Calculated properties

crystal; symmetry; measured; theory; remark; formation energy per atom [eV/atom]
WCoP; P-62m; -; DFT (r2SCAN); -; -0.36
indium gallium aluminum arsenide (In3Ga2Al2As7); I-4m2, tetragonal; -; TM; doubtful: the cell isn't fully relaxed; -0.26
ScYCS; P-6m2, hexagonal; -; hybrid DFT (HSE06); -; -1.47
zirconium nickel silicide (Zr3Ni2Si4); C2/m, monoclinic; -; DFT (r2SCAN); -; -0.88
intermetallic ScCu5Au4; C2/m, monoclinic; -; DFT-PBEsol; -; -0.20
Pr4GaSe3; R-3m; -; DFT (r2SCAN); -; -1.74
lead titanium oxide (PbTi2O6); C2/m, monoclinic; -; r2SCAN+U; -; -2.54
intermetallic HfRhPdZn; F-43m, cubic; -; DFT (r2SCAN); -; -0.75
TiW2Mn; F-43m; -; DFT (r2SCAN); -; 0.01
K4Au2PBi; Amm2, orthorhombic; -; DFT-PBEsol; -; -0.42
orthorhombic InS; Pnnm, orthorhombic; formation enthalpy = -138.1 kJ/mol, or -0.7157 eV/atom (298.15 K); DFT-PBEsol; -; -0.53
lead tin oxide (PbSn2O6); P42/mnm, tetragonal; -; DFT (r2SCAN); -; -1.56
C6H6BrN; P21/m, monoclinic; -; vdW-DF2; doubtful: it includes the strain energy of another functional's geometry; -0.14
strontium lanthanum silicide (SrLaSi2); Cmcm, orthorhombic; -; DFT (LDA); doubtful: it includes the strain energy of another functional's geometry; -0.64
rhodium zinc germanide (Rh2Zn2Ge); P4/mbm, tetragonal; -; DFT (r2SCAN); -; -0.39
samarium ruthenium germanide (Sm3Ru4Ge13); Pm-3n, cubic; -; DFT (r2SCAN); -; -0.43